Simulation summary

cubic CsRu$_2$O$_6$ [Fd$\bar{3}$m] by DFT-PBEsol => cell volume 1020 Å³, number of atoms in the cell 72
rhombohedral SrI$_2$ [R$\bar{3}$m] by r2SCAN+D3(BJ) => cell volume (hexagonal axes, 18 atoms) 825.2 Å³
trigonal SrGe$_2$ [P$\bar{3}$m1] by DFT-PBE => cell volume (Z = 1) 78.09 Å³, volume per atom 26.03 Å³
MgCdHgS3 [Imm2] by DFT-r2SCAN => cell volume (Z = 2) 295.9 Å³, volume per atom 24.66 Å³
CoZnAsBr [R3m] by PET-MAD-S 1.6 (machine-learned potential) => cell volume (hexagonal axes, 12 atoms) 249.0 Å³, volume per atom 20.75 Å³
TaW2ReS8 [Cm, No. 8] by rev-vdW-DF2 => cell volume 429.7 Å³, number of atoms in the cell 24
rhombohedral Ti$_4$MoC$_5$ [R$\bar{3}$m] by DFT-r2SCAN => cell volume (hexagonal axes) 304.5 Å³, number of atoms in the cell 30, volume per atom 10.15 Å³
ScNi6Bi2 [P3m1] by DFT-PBE => cell volume 267.7 Å³, number of formula units Z 2
hexagonal BaZnGe [P$\bar{6}$m2] by DFT-r2SCAN => cell volume (3 atoms) 82.47 Å³
rhombohedral YScO$_2$ [R$\bar{3}$m] by DFT-r2SCAN => cell volume (hexagonal axes, Z = 3) 200.5 Å³
tetragonal Ba$_2$BiVO$_6$ [I4/m] by PET-OMat-S (machine-learned potential) => cell volume (20 atoms) 304.6 Å³
monoclinic B$_3$AlN$_2$As$_2$ [Cm] by BLYP => cell volume 185.6 Å³, number of atoms in the cell 16, volume per atom 11.60 Å³